tetragonal In2AlMnBa (P4/mmm, no. 123) by PBEsol+DMFT => electronic heat capacity coefficient γ 7.545 mJ/(mol K²)